DFT results

Calculations on clinopyroxene NaGe2VO6 with r2SCAN+U yield a quadrupole coupling size (Ge) of 33.1 MHz, a highest NQR line (Ge) of 5.48 MHz, a field gradient Vzz (V) of -8.02 ×10²¹ V/m², a field gradient's asymmetry (V) of 0.07, a quadrupole coupling size (V) of 10.1 MHz and a highest NQR line (V) of 2.16 MHz.
Calculations on CaHf2WO8 (Cmmm) with r2SCAN yield a quadrupole coupling size (Hf) of 1511 MHz, a highest NQR line (Hf) of 315 MHz, a field gradient Vzz (W) of 24.0 ×10²¹ V/m² and a field gradient's asymmetry (W) of 0.17.
Calculations on KInF3 (C2/m) with r2SCAN yield a quadrupole coupling size (In) of 355 MHz and a highest NQR line (In) of 59.1 MHz.
Calculations on CrV2S6 (P2/c) with r2SCAN+rVV10 yield a quadrupole coupling size (V) of 5.18 MHz and a highest NQR line (V) of 1.02 MHz.
Calculations on Mg2ZnAl2 (C2/c) with r2SCAN yield a quadrupole coupling size (Zn) of 8.94 MHz, a highest NQR line (Zn) of 2.64 MHz, a field gradient Vzz (Al) of -0.97 ×10²¹ V/m², a field gradient's asymmetry (Al) of 0.91, a quadrupole coupling size (Al) of 3.43 MHz and a highest NQR line (Al) of 0.921 MHz.
Calculations on Ti3Ni2Cu3 (P-62m) with r2SCAN yield a quadrupole coupling size (Ni) of 19.7 MHz, a highest NQR line (Ni) of 9.83 MHz, a field gradient Vzz (Cu) of 4.88 ×10²¹ V/m², a field gradient's asymmetry (Cu) of 0.47, a quadrupole coupling size (Cu) of 26.0 MHz and a highest NQR line (Cu) of 13.4 MHz.
With r2SCAN, we obtain for ZrTiSi4 (Amm2) a quadrupole coupling size (Ti) of 5.54 MHz and a highest NQR line (Ti) of 1.16 MHz.
With r2SCAN+U, we obtain for PbFeNpO6 (P-31c) a quadrupole coupling size (O) of 2.17 MHz and a highest NQR line (O) of 0.630 MHz.
Calculations on Cs2PtBr2F4 (I4/mmm) with r2SCAN+rVV10 yield a quadrupole coupling size (Br) of 414 MHz, a highest NQR line (Br) of 207 MHz, a field gradient Vzz (F) of 21.0 ×10²¹ V/m² and a field gradient's asymmetry (F) of 0.08.
Calculations on C12H20Ca2CuN6O22 (P-1) with r2SCAN+U+rVV10 yield a quadrupole coupling size (Cu) of 79.7 MHz and a highest NQR line (Cu) of 40.4 MHz.
With r2SCAN, we obtain for SrBi3CuS6 (Pmc2_1) a quadrupole coupling size (Cu) of 23.3 MHz and a highest NQR line (Cu) of 11.6 MHz.
Calculations on Na2ZnNiF6 (P2_1/c) with r2SCAN+U yield a quadrupole coupling size (Zn) of 1.25 MHz, a highest NQR line (Zn) of 0.338 MHz, a field gradient Vzz (Ni) of -0.055 ×10²¹ V/m², a field gradient's asymmetry (Ni) of 0.40, a quadrupole coupling size (Ni) of 0.216 MHz and a highest NQR line (Ni) of 0.111 MHz.
Calculations on Ca4AsTe2Cl (P2/m) with r2SCAN+rVV10 yield a quadrupole coupling size (Cl) of 3.32 MHz and a highest NQR line (Cl) of 1.90 MHz.
With r2SCAN+rVV10, we obtain for Rb2AuVSe4 (Fddd) a quadrupole coupling size (V) of 1.13 MHz, a highest NQR line (V) of 0.226 MHz, a field gradient Vzz (Se) of 15.3 ×10²¹ V/m² and a field gradient's asymmetry (Se) of 0.81.
Calculations on UBrCl2 (Cmcm) with r2SCAN+rVV10 yield a quadrupole coupling size (Cl) of 9.82 MHz and a highest NQR line (Cl) of 5.07 MHz.
With r2SCAN, we obtain for CaMg2Se3 (Immm) a quadrupole coupling size (Mg) of 2.58 MHz and a highest NQR line (Mg) of 0.758 MHz.